Calculated properties

r2SCAN gives CsAgLi2Sn2S4 (Cm) a formation energy from the elements of -0.81 eV per atom.

r2SCAN gives PrCoIn2 (Cmmm) a density ρ of 7.46 g/cm3, an energy above the convex hull of competing phases of 169 meV atom⁻¹ and a DOS(EF) of 0.57 per eV per atom.

r2SCAN+rVV10 predicts that a rhombohedral GeTe(11-20)/Te(10-10) stack has a work of separation W_sep of 0.45 J/m^2, a shortest distance across the interface of 3.02 angstrom and an interfacial dipole of 0.48 eV.

r2SCAN+SOC gives positive charge carriers (holes) in Li8N2Se (I4_1md) (remark: The holes are so heavy that they may hop rather than move in bands, which the calculation assumes) a thermoelectric power at 600 K and a carrier density of 1e+18 cm⁻³ of 853 μV/K, a thermoelectric power at 600 K and a carrier density of 1e+19 cm⁻³ of 654 μV/K, a thermoelectric power at 600 K and a carrier density of 1e+20 cm⁻³ of 456 μV/K and a thermoelectric power at 600 K and a carrier density of 1e+21 cm⁻³ of 256 μV/K.

PBEsol+DMFT gives NbNi2Al8 (Immm) (+1.5% (100) biaxial strain) a max. long-lived d moment (PM state) of 0.108 Bohr magnetons, a maximum short-time (τ = 0) d-shell moment of 1.720 Bohr magnetons and a quasiparticle mass enhancement of 1.091.

r2SCAN+SOC gives cubic TiS2 (remark: The undoped crystal's own electrons and holes change the coefficient by 10 μV/K or more up to 10¹⁹ per cm³ at 300 K, up to 10²⁰ at 600 K and up to 10²⁰ at 900 K, and the second set's often at heavier doping and lower temperature too. Those values, of which some even have their sign reversed, hang on the gap, and on giving electrons and holes the same relaxation time. r2SCAN usually makes a gap too narrow. HSE06 gives these bands a gap of 0.23 eV) a thermopower of the undoped material at 300 K assuming DOS-proportional scattering of -27 μV/K, a thermopower of the undoped material at 600 K assuming DOS-proportional scattering of -35 μV/K and a thermopower of the undoped material at 900 K assuming DOS-proportional scattering of -30 μV/K.

r2SCAN gives Hf2CrNi (P4/mmm) a reflectivity for light of wavelength 450 nm of 46 %, a reflectivity for light of wavelength 550 nm of 48 %, a reflectivity for light of wavelength 633 nm of 52 % and a reflectivity for light of wavelength 650 nm of 51 %.

r2SCAN gives TaCoAu (I4mm) a shear modulus G of 83.6 GPa, a Young's modulus of 222 GPa, a ν of 0.33, a density ρ of 15.9 g/cm3, a B of 213 GPa and a universal anisotropy factor AU of 1.4.

HSE06 predicts that CaSnZn2O4 (P2/m) has a calculated lowest direct band-gap energy E_dir of 1.624 eV.

r2SCAN gives CaNiRuB2 (I-4m2) a total e–ph coupling constant of 0.17, a relative contribution of the three lowest phonon branches to λ of 43 %, a Tc of 0.00 K, an anisotropic superconducting transition temperature of 0.00 K, a phonon-enhanced Sommerfeld coefficient of 1.9 mJ/(K² mol of formula units) and a N(EF) for both spins of 0.13 per eV per atom.

PBEsol gives Zr3Pt4P4 (I-42m) a volume of 19.0 Å³/atom.

r2SCAN gives NdRuAsO (P4/nmm) a Nd–O nearest-neighbor distance of 2.35 angstrom and a Ru–As nearest-neighbor distance of 2.42 angstrom.

r2SCAN predicts that ilmenite-type CuVO3 (R-3) (at 300 K) has a phonon thermal conductivity along the a axis of 4.8 W/(m·K), a lattice thermal conductivity κl in the b direction of 4.8 W/(m·K) and a lattice thermal conductivity along [001] of 2.8 W/(m·K).

HSE06 gives Ca on Al's site next to Ga on Al's site in α-Al2O3 (R-3c) (remark: shallow levels aren't counted) a highest stable q of 2 e.

r2SCAN+rVV10 with HSE06 band edges predicts that Au(111) on Nb2O5(110) (B-type pentoxide structure) has a Schottky barrier to the conduction band of 1.87 eV.

r2SCAN gives CaMgPtGa (Amm2) an imaginary part of the dielectric constant due to interband transitions at 3 eV of 13 and an imaginary part of the dielectric constant due to interband transitions at 5 eV of 3.7.

r2SCAN+SOC predicts that Ca3GeN3 (R-3) (remark: The undoped crystal's own electrons and holes change the coefficient by 10 μV/K or more up to 10¹⁸ per cm³ at 600 K and up to 10¹⁹ at 900 K, and the second set's often at heavier doping and lower temperature too. Those values, of which some even have their sign reversed, hang on the gap, and on giving electrons and holes the same relaxation time. r2SCAN usually makes a gap too narrow. HSE06 gives these bands a gap of 1.26 eV) has an intrinsic Saa(600 K) of -469 μV/K, an intrinsic Saa(900 K) of -329 μV/K, an intrinsic Scc(600 K) of 242 μV/K and an intrinsic Scc(900 K) of 109 μV/K.

r2SCAN predicts that DyBi2O4I (P4/mmm) has an αe of 1.22, an e⁻ polaron binding energy of 51 meV, an electron polaron effective mass of 0.29 m_e and an average LO phonon energy of 41 meV.

rVV10 predicts that C8H26Al2N4 (P-1) (P = 4.5 GPa) has an electron effective mass of 1.42 m_e.

HSE06 predicts that C8H5CuN2O2 (P2_1/c) has a calculated smallest direct band-gap energy Eg,dir of 1.88 eV and a calculated E_gap with SO coupling of 1.87 eV.

r2SCAN gives Y2Sc4Ga3N3 (C2/c) an electron occupation of the 4d subshell per yttrium atom of 1.8, a mean energy of the filled yttrium 4d states measured from the Fermi level of -2.52 eV, an electron occupation of the 3d subshell per scandium atom of 1.6, a mean energy of the filled scandium 3d states measured from the Fermi level of -2.52 eV, an electron occupation of the 4s subshell per gallium atom of 1.1 and a mean energy of the filled gallium 4s states measured from the Fermi level of -6.16 eV.

r2SCAN+rVV10 gives CdSnAsP (I2_12_12_1) a density ρ of 5.27 g/cm3, an energy above the convex hull of competing phases of 4 meV atom⁻¹ and a cohesive energy per atom of 3.02 eV per atom.

r2SCAN+rVV10 gives a-In2O3-Ga2O3-HfO2 (16.5 mol% HfO2 and 11.9 mol% Ga2O3, balance In2O3) (remark: a learned potential made the glass) a density ρ of 6.969 g/cm3, a Young's modulus of 119.097 GPa, an average cation CN of 5.637, an average nearest-neighbor bond length of 2.130 angstrom and an energy of formation of -2.010 eV per atom.

r2SCAN+rVV10 predicts that C4H5CuN2S3 (P2_1/c) has an electron occupation of the 3d subshell per copper atom of 9.7, an occupied Cu 3d band center relative to the valence band maximum of -1.48 eV, an electron occupation of the 2p subshell per carbon atom of 2.4, an occupied C 2p band center relative to the valence band maximum of -6.32 eV, an electron occupation of the 2p subshell per nitrogen atom of 3.6 and an occupied N 2p band center relative to the valence band maximum of -5.84 eV.